SevenNet-l3i5 (machine-learned potential) gives SrLaAg2Si2 [P-3m1] a unit cell volume of 147.1 Å³, a number of formula units Z of 1 and a volume per atom of 24.52 Å³.
r²SCAN gives Hf6NiAl2 [P-62m, No. 189] a unit cell volume of 175.2 Å³ and a number of atoms in the cell of 9.
vdW-DF-cx gives AlVAs2I2 [Cm, No. 8] a unit cell volume of 324.2 Å³, a number of formula units Z of 2 and a volume per atom of 27.02 Å³.
HISS+SOC predicts that TiCoSb [P4/nmm] has a volume of the unit cell (Z = 2) of 93.36 Å³.
r2SCAN+rVV10 gives BaYAuSeS2 [Cmcm] a unit-cell volume of 600.7 Å³ and a number of formula units Z of 4.
PBEsol predicts that BaNi2As2 [C2/m, No. 12] has a unit cell volume of 194.5 Å³ and a number of formula units Z of 2.
MACE-MPA-0 (machine-learned potential) gives In6GaP7 [R3, No. 146] a cell volume V (hexagonal axes, Z = 3) of 1085 Å³.
HSE06 predicts that Sc2(SeO3)3 [P63/m, No. 176] has a unit cell volume (28 atoms) of 463.7 Å³ and a volume per atom of 16.56 Å³.
PBE+U predicts that Mn3VO4F3 [R3, No. 146] has a volume of the unit cell (hexagonal axes) of 695.6 Å³ and a number of atoms in the cell of 33.
r²SCAN gives C16 Zr2Fe a unit cell volume (Z = 4) of 228.1 Å³.
SCAN predicts that MgBi2O6 [C2/m, No. 12] has a unit cell volume of 247.0 Å³ and a number of atoms in the cell of 18.
r2SCAN+U gives TlMnAlF6 [P312, No. 149] a cell volume (9 atoms) of 146.2 Å³ and a volume per atom of 16.24 Å³.
r²SCAN gives CuMgZnAlS4 [I-4] a cell volume V (Z = 2) of 315.3 Å³.
HSE06 predicts that Ba3SnO [Imma, No. 74] has a conventional cell volume of 653.4 Å³, a number of atoms in the cell of 20 and a volume per atom of 32.67 Å³.
PET-OMat-S (machine-learned potential) gives Na2ScSbSe4 [P2/m, No. 10] a unit-cell volume of 200.3 Å³ and a number of formula units Z of 1.
r2SCAN+U predicts that Mn6O7F5 [P1, No. 1] has a unit-cell volume (Z = 1) of 190.3 Å³.
r²SCAN gives La2CuSn3 [Fmmm, No. 69] a cell volume of 1316 Å³, a number of atoms in the cell of 48 and a volume per atom of 27.42 Å³.
r²SCAN gives CeIr3Si2 [Imma, No. 74] a cell volume V (24 atoms) of 392.2 Å³.
PET-OMAD-S (machine-learned potential) gives Pt10PbSnSi2 [Pmmm, No. 47] a unit cell volume of 223.2 Å³, a number of formula units Z of 1 and a volume per atom of 15.94 Å³.
r²SCAN predicts that Sr2CaBN3 [P4/mmm] has a unit cell volume of 115.7 Å³, a number of atoms in the cell of 7 and a volume per atom of 16.53 Å³.
r²SCAN gives cubic perovskite CsMgF3 a unit cell volume of 73.75 Å³ and a number of formula units Z of 1.
LDA gives SnGeSi [Cm, No. 8] a conventional cell volume (12 atoms) of 291.8 Å³.
r2SCAN+rVV10 predicts that RbLiCrO4 [P63, No. 173] has a unit cell volume of 223.4 Å³ and a number of formula units Z of 2.
r²SCAN gives Ti2Pd2InGa [P-6m2, No. 187] a unit cell volume of 97.21 Å³, a number of formula units Z of 1 and a volume per atom of 16.20 Å³.
r2SCAN+rVV10 gives SrMgPF [P4/nmm, No. 129] a unit cell volume of 156.4 Å³, a number of atoms in the cell of 8 and a volume per atom of 19.55 Å³.
r2SCAN+rVV10 gives hatchite (TlAgPbAs2S5) a cell volume V of 476.6 Å³ and a number of atoms in the cell of 20.
r²SCAN gives KNa2P [R3m, No. 160] a unit cell volume (hexagonal axes) of 362.3 Å³ and a number of formula units Z of 3.
r²SCAN predicts that Hf3Fe4Al [P4/mmm, No. 123] has a unit cell volume of 119.7 Å³ and a number of atoms in the cell of 8.
PBE predicts that KYZr2O6 [P4/mmm, No. 123] has a unit cell volume (Z = 1) of 140.1 Å³.
r²SCAN predicts that Ca3Nd2Ge4 [P21/c] has a unit cell volume of 464.6 Å³ and a number of formula units Z of 2.
PET-OMAD-S+D3(BJ) (machine-learned potential) predicts that As2Se3 [C2/m, No. 12] has a cell volume of 425.4 Å³ and a number of formula units Z of 4.
r²SCAN gives In2AlN3 [Cmc21, No. 36] a volume of the conventional unit cell of 326.2 Å³ and a number of atoms in the cell of 24.